First-principles data

YMn3Ga4O12 [No. 204]
functional: PBEsol
remark: not the ground state
harmonic mean of the directional hole effective masses: 2.623 m0
isotropic shear modulus μ (Hill approximation): 98.86 GPa
VRH-averaged elastic modulus E: 256.7 GPa
second-order elastic constant C11: 335.3 GPa
second-order elastic constant C12: 150.8 GPa
second-order elastic constant C44: 103.5 GPa

Lu2Pt2O7 [No. 227], -3.6% biaxial strain in the (111) plane
functional: r2SCAN
harmonic mean of the directional hole effective masses: 1.447 m0
median energy of optical excitations: 6.063 eV
energy difference ΔE with respect to the unstrained lattice: 41.67 meV/atom
average in-plane normal stress (+ tensile, − compressive): -15.68 GPa

BaMgBiBr [No. 166]
functional: PBEsol
harmonic mean of the directional hole effective masses: 0.325 m0
isotropic shear modulus μ (Hill approximation): 15.76 GPa
VRH-averaged elastic modulus E: 40.31 GPa
second-order elastic constant C11: 52.49 GPa
second-order elastic constant C12: 22.95 GPa

SrCO3 [No. 11]
functional: LDA
harmonic mean of the directional hole effective masses: 2.017 m0

high tridymite (SiO2), +2.4% shear strain between [1-100] and [0001]
functional: GLLB-SC
remark: doubtful
harmonic mean of the directional hole effective masses: 1.677 m0

Sc2InGaO6 [R3], +0.75% uniaxial strain along [11-20]
functional: PBEsol
remark: doubtful
harmonic mean of the directional hole effective masses: 1.955 m0

Al2In4SbPAs4 [Cm]
functional: PBEsol
remark: doubtful: the gap is so narrow that the bands may be inverted
harmonic mean of the directional hole effective masses: 0.073 m0

Cu4Cd2SiGeS8 [Pm]
functional: PBEsol+D3(BJ)
harmonic mean of the directional hole effective masses: 0.446 m0

Na4Ba3SrAs4 [No. 215]
functional: HSE06
harmonic mean of the directional hole effective masses: 1.095 m0
isotropic shear modulus μ (Hill approximation): 12.57 GPa
VRH-averaged elastic modulus E: 32.88 GPa
highest Gamma-point phonon wavenumber of the calculated cell: 170.7 cm^-1
formation energy referenced to the F-43m phases of NaSrAs and NaBaAs: 4.271 meV/atom
polycrystalline Poisson's ratio ν (Hill average): 0.308

SrSnWO6 [No. 149]
functional: PBEsol
remark: doubtful
harmonic mean of the directional hole effective masses: 6.030 m0

ScInAlN3 [No. 164]
functional: r2SCAN+SOC
harmonic mean of the directional hole effective masses: 0.633 m0

BaSbH [No. 160]
functional: r2SCAN
harmonic mean of the directional hole effective masses: 0.271 m0

C18H10Cl2O2S2 [P-1], -3.6% uniaxial strain along [100], other dimensions held
functional: LAK
remark: doubtful
harmonic mean of the directional hole effective masses: 6.786 m0

urea phase IV (CH4N2O), at 0.5 GPa
functional: AK13
remark: doubtful
harmonic mean of the directional hole effective masses: 3.780 m0

CaK2Se2 [No. 164], -0.8% biaxial strain in the (10-10) plane
functional: MS0
remark: doubtful
harmonic mean of the directional hole effective masses: 2.627 m0

Ba2TiSnO6 [No. 225]
functional: r2SCAN
remark: doubtful
harmonic mean of the directional hole effective masses: 1.151 m0

CBr3F [No. 62], at 1.5 GPa
functional: GLLB-SC
remark: doubtful
harmonic mean of the directional hole effective masses: 2.878 m0

MgB4 [Pnma]
functional: GLLB-SC
harmonic mean of the directional hole effective masses: 0.267 m0

SrMg4SO4 [No. 12]
functional: r2SCAN
remark: doubtful
harmonic mean of the directional hole effective masses: 0.658 m0

Rb3GaP2O8 [No. 12]
functional: LDA
remark: doubtful
harmonic mean of the directional hole effective masses: 2.165 m0

RbHgBiBr6 [No. 149]
functional: PBEsol
remark: doubtful
harmonic mean of the directional hole effective masses: 2.869 m0

CsRbKCdF5 [No. 44]
functional: PBEsol
remark: doubtful
harmonic mean of the directional hole effective masses: 1.962 m0

zinc blende BeS, -1.5% biaxial strain in the (111) plane
functional: PBEsol
harmonic mean of the directional hole effective masses: 0.450 m0
energy difference ΔE with respect to the unstrained lattice: 4.836 meV/atom
average in-plane normal stress (+ tensile, − compressive): -3.676 GPa

MgPbP2 [No. 122], +1.6% uniaxial strain along [001]
functional: GAM
harmonic mean of the directional hole effective masses: 0.228 m0
median energy of optical excitations: 2.797 eV
energy difference ΔE with respect to the unstrained lattice: 0.989 meV/atom
longitudinal stress in uniaxial tension (+) or compression (−): 0.772 GPa

BaSrIn4O8 [Pm]
functional: r2SCAN
harmonic mean of the directional hole effective masses: 1.483 m0

CdI3 [C2]
functional: r2SCAN
harmonic mean of the directional hole effective masses: 1.482 m0
median energy of optical excitations: 5.332 eV

BeMgCd2Te4 [Cm]
functional: AM05
harmonic mean of the directional hole effective masses: 0.264 m0
formation energy referenced to the Cm phases of BeCd3Te4 and BeMg3Te4: 2.502 meV/atom

Ca2Zn3SSe4 [No. 160]
functional: PBEsol
harmonic mean of the directional hole effective masses: 0.413 m0

CsMg3ZnPAs2 [No. 25], -1.5% biaxial strain in the (010) plane
functional: GAM
remark: doubtful
harmonic mean of the directional hole effective masses: 0.420 m0

C34H20F4O2 [P-1], at 1.5 GPa
functional: HSE06+D3(BJ)
remark: doubtful
harmonic mean of the directional hole effective masses: 1.823 m0

HgGa2Te2Se2 [No. 1]
functional: PBEsol+D3
harmonic mean of the directional hole effective masses: 0.195 m0

Sc2InAlN4 [No. 156]
functional: WC
harmonic mean of the directional hole effective masses: 0.647 m0